Simulation summary

Q: What does PET-OMAD-S (machine-learned potential) give for In₆PAs₅ (No. 156)?
A: The unit-cell volume (12 atoms) is 333.3 Å³.